Formula & Space group & Theory & Result \\
\hline
Pt$_{2}$SeS & P4/mmm & r2SCAN meta-GGA & unit cell volume 68.09 Å³; number of formula units Z 1 \\
Si$_{2}$SnGe & P31m & r2SCAN meta-GGA & unit cell volume 288.9 Å³; number of formula units Z 3; volume per atom 24.08 Å³ \\